* WMoSTe3 (Imm2): rev-vdW-DF2 unit-cell volume 571.3 Å³, number of atoms in the cell 24, volume per atom 23.80 Å³
* In4GaSb3As2 (R3m): N12 unit-cell volume (hexagonal axes, 30 atoms) 925.6 Å³
* Al2B3P4Sb (R3m): HSE06 unit cell volume (hexagonal axes) 489.2 Å³, number of atoms in the cell 30, volume per atom 16.31 Å³
* alpha-Sn (Fd-3m): SevenNet-0 (machine-learned potential) volume of the conventional unit cell (8 atoms) 293.1 Å³, volume per atom 36.64 Å³
* Ca2BrF3 (Pn-3m): r2SCAN unit cell volume 221.6 Å³, number of atoms in the cell 12, volume per atom 18.47 Å³
* ScAgF4 (R-3m): optB88-vdW volume of the conventional unit cell (hexagonal axes, Z = 3) 238.9 Å³
* Sr2FeAuP2 (P-6m2): PBEsol (remark: not the ground state) unit cell volume 128.7 Å³, number of formula units Z 1, volume per atom 21.45 Å³
* Pb3Sb4O9 (R3c): r2SCAN cell volume (hexagonal axes) 1814 Å³, number of formula units Z 6
* CaSO4 (P6222): r2SCAN unit cell volume (18 atoms) 265.5 Å³
* GeP2 (Pa-3): r2SCAN volume of the unit cell 212.5 Å³, number of formula units Z 4
* spinel MgGa2O4: r2SCAN conventional cell volume 580.2 Å³, number of formula units Z 8
* AlO(OH) (Pmn21): HSEsol unit cell volume (Z = 2) 55.04 Å³
* CaAu2AgZn2 (P-3m1): BEEF-vdW unit cell volume (6 atoms) 122.1 Å³, volume per atom 20.35 Å³
* Hf3Ti3GeSi2 (P-62m): PBEsol cell volume V (Z = 1) 152.4 Å³
* Cu7S5SeTe (R3m): PBEsol volume of the conventional unit cell (hexagonal axes) 761.6 Å³, number of formula units Z 3
* vacancy-ordered double perovskite Cs2SnCl6 (Fm-3m): SevenNet-0 (machine-learned potential) cell volume 1250 Å³, number of formula units Z 4
* AgPt7Ge2 (Cm): SevenNet-0 (machine-learned potential) (remark: doubtful: it relaxed to a cell whose proportions differ from the given one's by over 8%) volume of the unit cell 329.3 Å³, number of atoms in the cell 20
* Sc2ZrS4 (Cmmm): WC unit cell volume (Z = 2) 267.8 Å³, volume per atom 19.13 Å³
* SrPdO3 (P6322): SevenNet-l3i5 (machine-learned potential) unit cell volume (Z = 2) 159.6 Å³
* CdHfO3 (Cm): PBEsol cell volume V 245.5 Å³, number of atoms in the cell 20, volume per atom 12.28 Å³
* LaSc3I4Br4 (Cm): r2SCAN+D3(BJ) cell volume (Z = 2) 767.7 Å³
* Heusler ZrAu2In: vdW-DF2 volume of the unit cell 349.0 Å³, number of formula units Z 4
* TaPtSi (P-62m): r2SCAN cell volume V 136.5 Å³, number of atoms in the cell 9
* InGaSbAs (I2_12_12_1): PBEsol unit-cell volume 451.5 Å³, number of atoms in the cell 16, volume per atom 28.22 Å³